DFT results

* CsZnAs3O6 (R3): PBEsol unit cell volume (hexagonal axes) 600.4 Å³, number of formula units Z 3
* thallium hexachlorostannate (Fm-3m, #225): r2SCAN+rVV10 unit-cell volume (36 atoms) 961.6 Å³
* gallium(II) sulfide (R3m, #160): PET-OMat-S+D3(BJ) (machine-learned potential) volume of the conventional unit cell (hexagonal axes) 256.7 Å³, number of atoms in the cell 12
* YScO3 (Imma): r2SCAN unit cell volume 250.2 Å³, number of formula units Z 4